Y$_4$PdGa in C2/c by r²SCAN → mean Bader basin volume (Y) 22.6 Å³, mean Bader basin volume (Pd) 32.2 Å³, mean Bader basin volume (Ga) 39.6 Å³